First-principles data

Q: What does r2SCAN+rVV10 give for TlCeMgS3 [Pnma]?
A: The calculated least direct gap is 0.89 eV and the calculated band gap with spin-orbit coupling is 0.83 eV.